Computed values

B2 RuGa by PET-OMat-S (machine-learned potential) → unit cell volume 27.85 Å³, number of formula units Z 1
tetragonal AgRb2F5 (P4/mmm) by SevenNet-l3i5 (machine-learned potential) → unit cell volume 168.5 Å³, number of atoms in the cell 8
trigonal Sn2CuPd (P-3m1) by PET-OMat-S (machine-learned potential) → unit cell volume 80.15 Å³, number of formula units Z 1
monoclinic Cd2Mg2TeS3 (Cm) by SOGGA → unit cell volume (16 atoms) 411.2 Å³
hexagonal magnesium boron nitride (Mg3BN3) (P63/mmc) by r2SCAN → unit cell volume (14 atoms) 172.5 Å³
orthorhombic TiNi2BaO6 (Cmc21) by r2SCAN+U → unit cell volume (40 atoms) 495.6 Å³
Cs3AgMoWO8 (P3m1) by PBEsol → unit cell volume 278.1 Å³, number of atoms in the cell 14
tetragonal Ir3Ni (P4/mmm) by r2SCAN → unit cell volume 53.25 Å³, number of formula units Z 1
Hg3GaN (Pm-3m) by LDA → unit cell volume 100.4 Å³, number of atoms in the cell 5
CsHBrI (Pm) by r2SCAN → unit cell volume (4 atoms) 173.9 Å³
2H-silver aluminate by r2SCAN → unit cell volume 88.08 Å³, number of formula units Z 2
double perovskite Ba2MgWO6 (Fm-3m) by AM05 → unit cell volume (40 atoms) 529.2 Å³
alpha-diplatinum silicide by optB88-vdW → unit cell volume 95.51 Å³, number of atoms in the cell 6, volume per atom 15.92 Å³
monoclinic NiN6H12O4 (C2/m) by r2SCAN+U+rVV10 → unit cell volume 368.9 Å³, number of formula units Z 2, volume per atom 8.020 Å³
tetragonal hafnium ditelluride (HfTe2) (I4/mmm) by r2SCAN+rVV10 → unit cell volume (Z = 4) 308.9 Å³
orthorhombic MoHfB4 (Immm) by r2SCAN → unit cell volume (Z = 2) 111.2 Å³
tetragonal CrLaO2S (P4/mmm) by PBE (remark: not the ground state) → unit cell volume (Z = 1) 73.71 Å³
tetragonal SnAgSeF (P4/nmm) by SevenNet-0 (machine-learned potential) → unit cell volume 165.0 Å³, number of atoms in the cell 8, volume per atom 20.62 Å³
orthorhombic Sn2InV2 (Cmce) by r2SCAN → unit cell volume 796.0 Å³, number of formula units Z 8
cubic lead(II) oxide (PbO) (P213) by r2SCAN+rVV10 → unit cell volume 151.9 Å³, number of atoms in the cell 8
triclinic TiTe7S8O32 (P1) by HSE06 → unit cell volume (48 atoms) 754.1 Å³
rhombohedral ordered Mg0.25Cd0.75S (R3m) by PET-MAD-S 1.6 (machine-learned potential) → unit cell volume (hexagonal axes, 24 atoms) 592.4 Å³, volume per atom 24.69 Å³
monoclinic Rh2Ru3 (C2/m) by SevenNet-l3i5 (machine-learned potential) → unit cell volume (Z = 4) 280.2 Å³, volume per atom 14.01 Å³
La2PdPt3Ga4 (P-4m2) by r2SCAN → unit cell volume 195.4 Å³, number of atoms in the cell 10